BEEF-vdW predicts that Sr3Ga2Cu2O5Se2 (I4/mmm) has a unit cell volume (Z = 2) of 441.0 Å³.

HSE06 hybrid DFT predicts that ordered Mg0.8Zn0.2O (Cmc21) has a unit cell volume (40 atoms) of 473.2 Å³ and a volume per atom of 11.83 Å³.

MACE-MPA-0 (machine-learned potential) gives intermetallic Lu2Ga (I4/mmm) a unit-cell volume of 146.4 Å³ and a number of atoms in the cell of 6.

HSE12s gives the strontium magnesium cadmium nitride SrMgCdN2 (I4mm) a unit cell volume of 172.9 Å³ and a number of formula units Z of 2.

MACE-MPA-0 (machine-learned potential) predicts that the hafnium vanadium oxide HfVO4 (P-421m) has a unit cell volume (Z = 2) of 138.5 Å³ and a volume per atom of 11.54 Å³.

PET-OMAD-S (machine-learned potential) predicts that LaScGe2Si2 (P2) has a conventional cell volume (Z = 2) of 241.8 Å³.

r2SCAN meta-GGA gives ZrZn (Pm-3m) a unit-cell volume (2 atoms) of 36.70 Å³.

DFT-LDA gives MgV2S2O4 (C2/m) a unit cell volume (18 atoms) of 270.9 Å³ and a volume per atom of 15.05 Å³.

GFN1-xTB (tight binding) gives the gallium indium nitride Ga5InN6 (Cm) a conventional cell volume of 325.9 Å³, a number of formula units Z of 2 and a volume per atom of 13.58 Å³.

r2SCAN+rVV10 gives BN (P-6m2) a volume of the conventional unit cell of 34.96 Å³ and a number of atoms in the cell of 4.

GFN1-xTB (tight binding) gives In2GaAlP4 (Pmm2) a conventional cell volume of 190.7 Å³ and a number of formula units Z of 1.

r2SCAN meta-GGA predicts that the indium gold aluminum antimonide In3AuAl2Sb6 (Pmm2) has a unit cell volume of 385.9 Å³, a number of atoms in the cell of 12 and a volume per atom of 32.15 Å³.